TlScS2 (R-3m) by r2SCAN+rVV10 → unit cell volume (hexagonal axes, Z = 3) 274.4 Å³